Calculated properties

[r²SCAN] Ga₁₁ZnTi₄ [P4mm, #99]: DOS at EF = 0.27 per eV per atom
[r²SCAN] Fe₂BaAs₂(001) slab [I4/mmm, #139], terminated by half a layer of Ba over As: average surface stress (fxx + fyy)/2 (positive in tension) = 0.2 N/m